Computed values

- Mg<sub>14</sub>MnFeO<sub>16</sub> in Pmmm: r²SCAN+U total spin moment per formula unit 0.00 μB
- famatinite-type Cu<sub>3</sub>AsSe<sub>4</sub>: r2SCAN meta-GGA total spin moment per formula unit 0.00 μB
- Tb<sub>2</sub>O<sub>3</sub> in P6<sub>3</sub>22: r2SCAN meta-GGA (remark: 4f moments left out) total spin moment per formula unit 0.00 μB
- TiH in Ibam: DFT (PBEsol) total spin moment per formula unit 0.00 μB
- tetragonal ErFe₂Si₂ in I4/mmm: PBEsol+SOC total spin moment per formula unit 3.17 μB
- WAl<sub>4</sub> in Cm: PBE0 total spin moment per formula unit 0.16 μB
- BaFe2P4O14 in C2/c: DFT (PBEsol) (remark: not the ground state) total spin moment per formula unit 10.00 μB
- AgFeF<sub>4</sub> in Cmcm: r²SCAN+U total spin moment per formula unit 0.00 μB